At the DFT (r2SCAN) level, Zr<sub>2</sub>HfSc [R3m] shows a density of states at the Fermi level of 1.09 per eV per atom.
According to DFT (r2SCAN), Yb2Pd3Ge5 [Ibam] has a density of states at the Fermi level of 0.48 per eV per atom.
According to DFT (r2SCAN), Nb<sub>4</sub>C<sub>3</sub>As [P6<sub>3</sub>/mmc] has a density of states at the Fermi level of 0.24 per eV per atom.
At the DFT (r2SCAN) level, Sc6In2B [Fm-3m] shows a density of states at the Fermi level of 0.74 per eV per atom.
At the DFT (r2SCAN) level, Al<sub>2</sub>Ag<sub>4</sub>La [I4/mmm] shows a density of states at the Fermi level of 0.40 per eV per atom.
At the DFT (r2SCAN) level, Zn<sub>3</sub>Co<sub>2</sub>Si [Fd-3m] shows a density of states at the Fermi level of 0.26 per eV per atom.
According to DFT (r2SCAN), Al<sub>9</sub>CaSr<sub>4</sub> [R-3m] has a density of states at the Fermi level of 0.43 per eV per atom.
According to r2SCAN+U, MoAmEu<sub>2</sub>O<sub>6</sub> [P-1] has a density of states at the Fermi level of 0.75 per eV per atom.
According to DFT (r2SCAN), ScMo2Al [P4mm] has a density of states at the Fermi level of 0.35 per eV per atom.
At the DFT (r2SCAN) level, PtCuSb [Cmce] shows a density of states at the Fermi level of 0.34 per eV per atom.
According to r2SCAN+rVV10, BiInLa<sub>4</sub>O [Cmcm] has a density of states at the Fermi level of 0.70 per eV per atom.
According to DFT (r2SCAN), In<sub>3</sub>Rh<sub>2</sub>NiMg<sub>3</sub> [P-62m] has a density of states at the Fermi level of 0.41 per eV per atom.
According to DFT (r2SCAN), Sc2Cu2In [P4/mbm] has a density of states at the Fermi level of 0.69 per eV per atom.
At the DFT (r2SCAN) level, Au2InSn [Pm] shows a density of states at the Fermi level of 0.33 per eV per atom.
According to DFT (r2SCAN), Ag<sub>5</sub>OF<sub>5</sub> [C2/m] has a density of states at the Fermi level of 0.30 per eV per atom.
According to r2SCAN+rVV10, AuSrBa [P3m1] has a density of states at the Fermi level of 1.06 per eV per atom.